FeB-type HfSi was studied in r²SCAN, where its superconducting transition temperature for μ* = 0.10 equals 0.00 K and its superconducting transition temperature for μ* = 0.16 equals 0.00 K.
the Mn-Pd-Pt-Al compound MnPdPtAl in F-43m was studied in r²SCAN, where its elastic shear modulus equals 32.1 GPa, its Young modulus equals 90.6 GPa, its Poisson coefficient equals 0.41, its ρ_calc equals 10.9 g/cm3, its bulk modulus B equals 173 GPa and its universal anisotropy index (5G_V/G_R + K_V/K_R − 6) equals 25.